* AlOF (space group Pnma): DFT-r2SCAN magnetic moment per formula unit 0.00 μB
* Sr3Zr4N7 (space group P21/m): DFT-r2SCAN magnetic moment per formula unit 0.00 μB
* Ba<sub>19</sub>In<sub>9</sub>N<sub>9</sub> (space group C2/m): r2SCAN+rVV10 magnetic moment per formula unit 0.00 μB
* MgMoPt (space group F-43m): DFT-PBE magnetic moment per formula unit 0.00 μB
* CsVTe<sub>2</sub> (space group C2/c): DFT-PBEsol magnetic moment per formula unit 0.52 μB
* ThP (space group Fm-3m): DFT-PBEsol magnetic moment per formula unit 0.00 μB
* Mo<sub>2</sub>ZrSnS<sub>8</sub> (space group Amm2): HSE06+D3(BJ) (remark: another spin order may be lower) magnetic moment per formula unit 0.75 μB
* Cs<sub>2</sub>HfS<sub>3</sub> (space group C2/m): r2SCANh magnetic moment per formula unit 0.00 μB
* Y<sub>3</sub>Co (space group C2/m): DFT-r2SCAN magnetic moment per formula unit 0.6 μB
* Nb<sub>2</sub>Ir<sub>5</sub>Mn (space group Amm2): DFT-PBEsol (remark: other calculations of this phase find no net moment) magnetic moment per formula unit 2.01 μB
* RbCrS2O8 (space group P-3): DD-r2SCANH magnetic moment per formula unit 3.0 μB
* MnIr<sub>2</sub>Zn (space group R-3m): SOGGA11 magnetic moment per formula unit 0.00 μB
* VRuCoNi (space group Pmmm): DFT (LDA) magnetic moment per formula unit 0.38 μB
* Na<sub>3</sub>Mn<sub>2</sub>Sb<sub>3</sub>O<sub>12</sub> (space group P2): r2SCAN+U (remark: the magnetic order is undecided) magnetic moment per formula unit 2.0 μB
* CrTi<sub>3</sub>O<sub>8</sub> (space group Pmmm): DFT-r2SCAN (remark: the magnetic order is undecided) magnetic moment per formula unit 2.00 μB
* RuCuAl (space group Imma): DFT-r2SCAN (remark: another spin order may be lower) magnetic moment per formula unit 0.83 μB